Calculated properties

At the PET-OMAD-S (machine-learned potential) level, Hf2TiCu4Si4 [Immm] shows a unit-cell volume (22 atoms) of 309.4 Å³.